| Compound | Symmetry | Method | Result |
|---|---|---|---|
| CrMn$_2$Co$_3$ | Cmmm, no. 65 | r2SCAN + spin-orbit coupling | magnetic anisotropy constant K 0.070 MJ/m³; E$_{MCA}$ 0.0050 meV per magnetic atom; magnetic hardness parameter κ 0.16; theoretical limit of the magnetic energy product (BH)_max 133 kJ/m³; spin part of the magnetisation 1.87 T |
| Fe$_6$CoRh$_5$ | Immm, no. 71 | r2SCAN + spin-orbit coupling | magnetic anisotropy constant K 0.036 MJ/m³; E$_{MCA}$ 0.0051 meV per magnetic atom; spin part of the magnetisation 1.98 T |